Calculated properties

Within Meep, on r²SCAN+rVV10, PbHo3Te2 (Immm) is found to have a wire-grid ER (365 nm) of 21.5 dB and a WGP transmittance T at λ = 365 nm of 67 %.

Ag7Te3Se (Cm) was studied in Meep, on r²SCAN+rVV10, where its wire-grid ER (365 nm) equals 22.1 dB and its WGP transmittance T at λ = 365 nm equals 69 %.